Calculated properties

Crystal; Symmetry; System; Method; Remark; Result
Sc4IrZn2Ga; R-3m, no. 166; -; r2SCAN; -; "field gradient Vzz (Zn) 0.57 ×10²¹ V/m²; field gradient's asymmetry (Zn) 0.00; quadrupole coupling size (Zn) 1.69 MHz; highest NQR line (Zn) 0.508 MHz; field gradient Vzz (Ga) -1.95 ×10²¹ V/m²; field gradient's asymmetry (Ga) 0.00"
In2O(PO4); P-1, no. 2; electrons; HSE06 with spin–orbit coupling; -; "Seebeck coefficient at 900 K (doping 1e+18 per cm³) -632 μV/K; Seebeck coefficient at 900 K (doping 1e+19 per cm³) -434 μV/K; Seebeck coefficient at 900 K (doping 1e+20 per cm³) -242 μV/K; Seebeck coefficient at 900 K (doping 1e+21 per cm³) -80 μV/K"
C21H14BrFO2S; P-1; -; r2SCAN+rVV10; -; "mean Bader basin volume (C) 10.4 Å³; mean Bader basin volume (H) 6.6 Å³; mean Bader basin volume (O) 15.6 Å³; mean Bader basin volume (S) 14.6 Å³; mean Bader basin volume (Br) 36.9 Å³; mean Bader basin volume (F) 15.6 Å³"
LiF3; R-3m; -; PBEsol; doubtful: two programs disagree under PBEsol; volume 11 Å³ per atom
RbTlPaBr6; P-31c, no. 163; -; r2SCAN+rVV10; -; "field gradient Vzz (Br) 9.02 ×10²¹ V/m²; field gradient's asymmetry (Br) 0.53; quadrupole coupling size (Br) 67.3 MHz; highest NQR line (Br) 35.2 MHz"
Cu2HgO4; I4_1/a, no. 88; Li_Hg center; r2SCAN with HSE06 band edges; further charges may be stable; "transition level above valence band (+1/-1) 0.42 eV; transition level below conduction band (+1/-1) 1.19 eV"
Rb2Li14Pb3O14; Immm, no. 71; Mg_Li center, Wyckoff site 4g, x = 0, y = 0.34, z = 0, growth conditions minimizing the defect's E_form; r2SCAN with HSE06 band edges; further charges may be stable; formation energy with Fermi level in mid gap 0.53 eV
BaRh2B2; I4/mmm, no. 139; holes; r2SCAN with spin–orbit coupling; The undoped crystal's own electrons and holes change the coefficient by 10 μV/K or more up to 10²¹ per cm³ at 300 K, up to 10²¹ at 600 K and up to 10²¹ at 900 K, and the second set's often at heavier doping and lower temperature too. Those values hang on the overlap, and on giving electrons and holes the same relaxation time. r2SCAN can close a real gap; "highest power factor over relaxation time (300 K) 4.0 ×10¹⁰ W/(m K² s); highest power factor over relaxation time (600 K) 8.3 ×10¹⁰ W/(m K² s); highest power factor over relaxation time (900 K) 11 ×10¹⁰ W/(m K² s)"